DFT results

We ran PBEsol on W5Mo (space group P4/mmm) and found that its unit cell volume (6 atoms) is 93.78 Å³ and its volume per atom is 15.63 Å³.
When AlCu2Te3 (space group Imm2, orthorhombic) is calculated with r²SCAN, the unit cell volume (12 atoms) is 319.0 Å³.
When Pb2Zr (space group Cmcm, orthorhombic) is calculated with r²SCAN, the volume of the unit cell (Z = 4) is 304.9 Å³.
When Fe2InTi (space group P4/mmm, tetragonal) is calculated with r²SCAN (remark: doubtful: it relaxed to a cell whose proportions differ from the given one's by over 8%), the volume of the unit cell is 60.97 Å³, the number of formula units Z is 1 and the volume per atom is 15.24 Å³.
We ran AM05 on calcium orthogermanate (space group Pbam, orthorhombic) and found that its unit cell volume (14 atoms) is 165.5 Å³.
When InNTi3 (space group Pm-3m, cubic) is calculated with vdW-DF2, the unit-cell volume is 78.84 Å³, the number of atoms in the cell is 5 and the volume per atom is 15.77 Å³.
We ran r²SCAN on CMgMnNi2 (space group P4/mmm, tetragonal) and found that its cell volume is 57.10 Å³ and its number of formula units Z is 1.
We ran PBEsol on AsAuHLa (space group P3m1, trigonal) and found that its volume of the unit cell is 72.25 Å³, its number of formula units Z is 1 and its volume per atom is 18.06 Å³.
When Al6Cr6Mn (space group Immm, orthorhombic) is calculated with r²SCAN, the cell volume (26 atoms) is 363.2 Å³.
When SnZrTe3 (space group R3m) is calculated with SevenNet-l3i5 (machine-learned potential), the unit cell volume (hexagonal axes) is 563.0 Å³ and the number of atoms in the cell is 15.
We ran r²SCAN on Al2Co5La (space group I4/mmm, tetragonal) and found that its volume of the conventional unit cell is 214.8 Å³, its number of formula units Z is 2 and its volume per atom is 13.43 Å³.
When Pd2Si3Zr (space group I4/mmm, tetragonal) is calculated with optPBE-vdW, the volume of the conventional unit cell (Z = 4) is 398.8 Å³.
We ran r²SCAN on MgSSeZn (space group P1, triclinic) and found that its cell volume is 177.9 Å³ and its number of formula units Z is 2.
When (H3O)Fe(H5O2)F5·2H2O (space group Pc) is calculated with r2SCAN+U+rVV10, the volume of the conventional unit cell is 390.5 Å³ and the number of atoms in the cell is 46.
We ran PET-OMat-S (machine-learned potential) on δ-Al3Ni2 and found that its volume of the unit cell is 69.02 Å³ and its number of atoms in the cell is 5.
When AsGa2InP2 (space group Cc, monoclinic) is calculated with r²SCAN, the conventional cell volume is 545.6 Å³, the number of formula units Z is 4 and the volume per atom is 22.73 Å³.
We ran r2SCANh on BaPbSe2 (space group R-3m) and found that its volume of the unit cell (hexagonal axes, 12 atoms) is 395.6 Å³ and its volume per atom is 32.97 Å³.
When CoSiTb (space group Pnma, orthorhombic) is calculated with PBE, the unit cell volume (Z = 4) is 200.3 Å³.
When Co2NiPdRh4Sc8 (space group P2/m, monoclinic) is calculated with PET-OMat-S (machine-learned potential), the unit-cell volume is 265.4 Å³, the number of atoms in the cell is 16 and the volume per atom is 16.59 Å³.
When SrRhAs (space group P213) is calculated with r²SCAN, the volume of the conventional unit cell (12 atoms) is 278.2 Å³.
When bismuth phosphate (space group Cmcm, orthorhombic) is calculated with r²SCAN, the unit-cell volume (Z = 4) is 341.9 Å³ and the volume per atom is 14.24 Å³.
We ran LAK on GdPt (space group Pnma, orthorhombic) and found that its unit cell volume is 190.6 Å³ and its number of formula units Z is 4.
We ran HSEsol on LiRhSiZr (space group F-43m, cubic) and found that its unit cell volume is 226.5 Å³, its number of atoms in the cell is 16 and its volume per atom is 14.16 Å³.
When α-bismuth niobate is calculated with MACE-MPA-0+D3(BJ) (machine-learned potential), the unit cell volume (Z = 4) is 341.3 Å³.